DFT results

formula; space group; case; theory; remark; result; experimental value
IrAsSe; Pca21; holes; HSE06 with spin–orbit coupling; -; "Seebeck coefficient (1e+18 cm⁻³ doping, 900 K) 747 μV/K; Seebeck coefficient (1e+19 cm⁻³ doping, 900 K) 549 μV/K; Seebeck coefficient (1e+20 cm⁻³ doping, 900 K) 352 μV/K; Seebeck coefficient (1e+21 cm⁻³ doping, 900 K) 166 μV/K"; -
rhombohedral ZnAlAsS; R3m, No. 160; -; r2SCAN with spin–orbit coupling; -; undoped Seebeck coefficient at 900 K in the density-of-states scattering model -935 μV/K; -
B31 manganese phosphide; -; -; r2SCAN; -; "principal component of the electric field gradient at the manganese site 3.41 ×10²¹ V/m²; EFG asymmetry parameter η at the Mn site 0.56; unsigned quadrupole coupling constant (QCC) of Mn 27.2 MHz; highest Mn NQR frequency 7.74 MHz; principal component of the electric field gradient at the phosphorus site -4.31 ×10²¹ V/m²; EFG asymmetry parameter η at the P site 0.85"; -
glassy Ta₂₈.₅₇O₇₁.₄₃; -; Au interstitial defect (Auᵢ), mean over sites; HSE06; "this method missed its lab check; a learned potential made the glass"; "vertical charge transition level above the VBM, charge +3 to +2 3.45 eV; E_C − E_t, vertical transition +3 → +2 1.43 eV; vertical charge transition level above the VBM, charge +2 to +1 3.03 eV; E_C − E_t, vertical transition +2 → +1 1.86 eV; vertical charge transition level above the VBM, charge +1 to +2 0.17 eV; E_C − E_t, vertical transition +1 → +2 4.72 eV"; -
tetragonal Cd₂InVAs₄; I4̄, No. 82; -; LDA; -; calculated E_gap 0.00 eV; -
monoclinic GaAl₂BN₄; P2/m, No. 10; -; HSE06; -; calculated minimum direct energy gap 3.501 eV; -
SrMgB2O5; P21/c; B vacancy, site 4e at 0.18 0.09 0.43; r2SCAN with HSE06 band edges; -; "charge-state transition level (1+/2+) referenced to the VBM 0.50 eV; charge-state transition level (1+/2+) under the CBM 6.12 eV; charge-state transition level (0/1+) referenced to the VBM 1.74 eV; donor ionization energy (0/1+) 4.88 eV; acceptor ionization energy (1−/0) 2.60 eV; charge-state transition level (1−/0) under the CBM 4.03 eV"; -
tetragonal Ba₂AgSbO₆; I4/m, No. 87; +2.4% uniaxial strain along [001]; HLE17; doubtful; m_h* (harmonic average over directions) 4.163 m₀; -
tetragonal Ru₂Ge₃; -; -; WC; -; calculated minimum direct energy gap 0.330 eV; band gap 0.34 eV (high-temperature, thermal gap)
trigonal ErLu₂N₃; P3̄m1, No. 164; -; r2SCAN shifted to the HSE06 gap; 4f levels left out; "calculated E_onset − E_g 0.66 eV; direct absorption onset at α = 10 μm⁻¹ 1.63 eV; α_dir(589 nm) 20 per μm; theoretical maximum power conversion efficiency of a 0.5 μm thick solar cell from direct absorption 14.6 %"; -
triclinic Li₇OsO₆; P1, No. 1; -; HSE06; -; calculated smallest valence-to-conduction band separation at the same k-point 2.89 eV; -
rhombohedral Zr₂AlN; R3̄m, No. 166; on the lattice of Ti2AlN; PBEsol; -; "mean density of states in a window of roughly ±0.2 eV centred on E_F 0.297 states/eV per atom; Fermi velocity averaged over the Fermi surface 5.076 10⁵ m/s; directionally averaged bare plasma frequency 4.365 eV; Drude ħω_p (ab-plane component) 4.520 eV; intraband plasma frequency ω_p (E ∥ c) 4.037 eV; direction-averaged ρλ 15.43 10⁻¹⁶ Ω m²"; -
monoclinic BaSeS; Cc, No. 9; -; PET-OMAD-S+D3(BJ) (machine-learned potential); -; atomic volume 28.8 A^3/atom; -
tetragonal LiCa₂NS; P4/mmm, No. 123; -; PBEsol; -; "G_VRH 51.03 GPa; E_VRH 122.3 GPa; C11 164.2 GPa; C12 35.47 GPa; C13 21.34 GPa"; -
V2Te2O7F2; P-1; -; r2SCAN+U+rVV10 and HSE06; -; "high-frequency dielectric constant 4.10; ionic dielectric constant 11.7; n 2.02; refractive index anisotropy (Δn) 0.243; below-gap reflectance 0.115; α_e 20.1 Å³ per formula unit"; -
cubic Y₃GaO; Pm3̄m, No. 221; -; BEEF-vdW; -; wavenumber of the lowest-lying optical phonon at the Brillouin zone centre (negative if imaginary) 106.6 cm^-1; -